compound; symmetry; case; functional; result
Al₄NPAs₂; Pm, no. 6; -; r2SCAN; formation enthalpy -0.69 eV atom⁻¹
Co₃NbSi₂; P4/mmm, no. 123; lattice fixed to that of NbCo₃Al₂; TM; "DOS near EF (about ±0.2 eV) 0.460 states/eV per atom; spin polarization near the Fermi level 46.00 %; largest local magnetic moment (spin contribution) 0.571 μ_B"
TmCo12B6; R-3m; -; r2SCAN; "electric field gradient Vzz at B 0.75 ×10²¹ V/m²; ηQ(B) 0.68; B quadrupolar coupling constant CQ (absolute value) 0.736 MHz; maximum boron nuclear quadrupole resonance (NQR) frequency 0.395 MHz"
Mn5Ti3GeO18; Cm; -; r2SCAN; magnetic moment 0.00 μB/atom
Ba2TbInSe5; Cmc21; -; r²SCAN+rVV10; bulk elastic modulus 41 GPa
Ag₂CaSiSe₄; I222, no. 23; Al replacing Si (Al(Si)); HSE06; "trap level Et − Ev (0/−1) 0.02 eV; trap depth Ec − Et (0/−1) 0.78 eV"
MgGeAs2; I-42d; -; AMSET without the carriers' screening of phonons (r²SCAN's bands fitted to HSE06's, with spin-orbit coupling); "Seebeck coefficient calculated with AMSET at 600 K and an electron concentration of 10¹⁹ cm⁻³ -179 μV K⁻¹; Fröhlich scattering rate for electrons in the pristine material at 600 K 18.2 per ps; polar optical phonon (POP) fraction of intrinsic electron scattering at 600 K 90 %; n-type electrical conductivity from AMSET at a carrier density of 10¹⁹ cm⁻³ and T = 600 K 394 S/cm"
L12 LaTl3; Pm-3m; -; r2SCAN; "optical dielectric constant (real part, 633 nm) -20; imaginary part of the dielectric function at 633 nm 16"
Au₃AgCa; Cmcm, no. 63; -; r2SCAN; "occupation n_4d per Ag atom 9.9; normalized first moment of the occupied Ag 4d projected density of states about EF -4.88 eV; occupation n_5d per Au atom 9.8; normalized first moment of the occupied Au 5d projected density of states about EF -4.45 eV"
YZnAsS; R-3m; -; r2SCAN; "occupation n_4d per Y atom 1.8; occupation n_3d per Zn atom 10; DOS-weighted average of E − E_VBM over occupied Zn 3d states -7.34 eV; occupation n_4s per As atom 1.7; DOS-weighted average of E − E_VBM over occupied As 4s states -10.98 eV; occupation n_4p per As atom 4.5"
Pt₁₀YLa; Pmmm, no. 47; -; r2SCAN; "abs. cross section per particle volume (small sphere in water, 400–700 nm) 14 μm²/μm³; abs. cross section per particle volume (small sphere in water, 700–1350 nm) 4.0 μm²/μm³"
RuZnLaBaO₆; I4̄, no. 82; -; r2SCAN; maximum integrated spin magnetization within an atomic sphere 1.55 μ_B
Y4Sb3As; Pm-3m; -; vdW-DF-C09; energy relative to the composition-weighted average of YSb and YAs in their Fm3̄m forms 39.84 meV/atom
Pt(001) on Pb-ended PbTiO3(100) (tetragonal perovskite structure); -; -; r²SCAN+rVV10 with HSE06 band edges; Schottky barrier height for electrons 1.65 eV
Ba2ZrIrO6; Fm-3m; -; HSE06; calculated single-spin-channel band gap 3.89 eV
SnGe₃Si₆; I4̄m2, no. 119; -1% uniaxial strain parallel to [110]; PET-MAD-S 1.6 (machine-learned potential); frequency of the lowest Γ-point optical mode (negative values denote imaginary frequencies) 67.13 cm⁻¹